First-principles data

When Gd4BC2Br3 (P21/m) is calculated with DFT-r2SCAN, the colour CIELAB (L*) is 57, the colour CIELAB (a*) is 0.00, the colour CIELAB (b*) is 1 and the colour CIELAB (C*) is 1.
When Pb3Ca5 (#193) is calculated with DFT-r2SCAN, the colour CIELAB (L*) is 74, the colour CIELAB (a*) is -3, the colour CIELAB (b*) is -3 and the colour CIELAB (C*) is 4.
We ran DFT-r2SCAN on HfY2N3 (#71) and found that its colour CIELAB (L*) is 42, its colour CIELAB (a*) is 63, its colour CIELAB (b*) is -3 and its colour CIELAB (C*) is 63.
We ran DFT-r2SCAN on Ga3Zn2Ag2 (#12) and found that its colour CIELAB (L*) is 91, its colour CIELAB (a*) is 1, its colour CIELAB (b*) is 2 and its colour CIELAB (C*) is 2.
When Ru2TaY (#123) is calculated with DFT-r2SCAN, the colour CIELAB (L*) is 77, the colour CIELAB (a*) is -2, the colour CIELAB (b*) is 0.00 and the colour CIELAB (C*) is 2.
We ran DFT-r2SCAN on Sc2NiAu (Fm-3m) and found that its colour CIELAB (L*) is 69, its colour CIELAB (a*) is -1, its colour CIELAB (b*) is 3 and its colour CIELAB (C*) is 3.
When NiCo (#12) is calculated with DFT-r2SCAN, the colour CIELAB (L*) is 86, the colour CIELAB (a*) is 0.00, the colour CIELAB (b*) is 1 and the colour CIELAB (C*) is 1.
We ran r2SCAN+rVV10 on Au2ScRbSb2 (#164) and found that its colour CIELAB (L*) is 74, its colour CIELAB (a*) is -2, its colour CIELAB (b*) is 13 and its colour CIELAB (C*) is 14.
When ZrCaAs (#129) is calculated with DFT-r2SCAN, the colour CIELAB (L*) is 64, the colour CIELAB (a*) is 8, the colour CIELAB (b*) is -1 and the colour CIELAB (C*) is 8.
We ran DFT-r2SCAN on InNi5Y12 (#71) and found that its colour CIELAB (L*) is 78, its colour CIELAB (a*) is 0.00, its colour CIELAB (b*) is 2 and its colour CIELAB (C*) is 2.
We ran DFT-r2SCAN on Zn5CuZr (#123) and found that its colour CIELAB (L*) is 73, its colour CIELAB (a*) is -4, its colour CIELAB (b*) is 0.00 and its colour CIELAB (C*) is 4.
When MgNi2Al9 (I41/amd) is calculated with DFT-r2SCAN, the colour CIELAB (L*) is 88, the colour CIELAB (a*) is -1, the colour CIELAB (b*) is 3 and the colour CIELAB (C*) is 3.